First-principles data

formula	symmetry	method	remark	result
Ta2PtAl3	P63/mmc	EAM (force field)	doubtful: it relaxed to a cell whose proportions differ from the given one's by over 8%	volume of the conventional unit cell (12 atoms) 202.3 Å³
VCo5Cu2	I4/mmm	SevenNet-0 (machine-learned potential)	-	volume of the conventional unit cell 181.3 Å³; number of atoms in the cell 16
lithium tetraborate	I41cd	r2SCAN0	-	volume of the conventional unit cell 919.4 Å³; number of atoms in the cell 104; volume per atom 8.840 Å³
Cu6Ge5O14(CO4)	P1	r2SCANh	-	volume of the conventional unit cell (30 atoms) 477.6 Å³